Simulation summary

r²SCAN gives La3Zn2Ge (No. 164) a formation energy relative to the convex hull of 78 meV per atom, a cohesive energy Ec of 3.62 eV/atom, a density of states at the Fermi level of 0.96 per eV per atom, a Sommerfeld parameter γ from the bare DOS at EF of 13.50 mJ/(mol K²) and a mass per unit volume of 6.47 g/cm3.
r²SCAN predicts that Li3Mn3RhS8 (No. 166) has a formation energy relative to the convex hull of 33 meV per atom, a cohesive energy Ec of 3.91 eV/atom, a density of states at the Fermi level of 0.30 per eV per atom, a Sommerfeld parameter γ from the bare DOS at EF of 10.6 mJ/(mol K²) and a mass per unit volume of 3.58 g/cm3.
r²SCAN gives BaSr3Mg (C2/m) a formation energy relative to the convex hull of 40 meV per atom, a cohesive energy Ec of 1.83 eV/atom, a density of states at the Fermi level of 0.95 per eV per atom, a Sommerfeld parameter γ from the bare DOS at EF of 11.15 mJ/(mol K²) and a mass per unit volume of 2.78 g/cm3.
r²SCAN+rVV10 predicts that RbAg2AsCl8 (No. 2) has a formation energy relative to the convex hull of 96 meV per atom, a cohesive energy Ec of 2.65 eV/atom, a density of states at the Fermi level of 0.13 per eV per atom, a Sommerfeld parameter γ from the bare DOS at EF of 3.7 mJ/(mol K²) and a mass per unit volume of 3.60 g/cm3.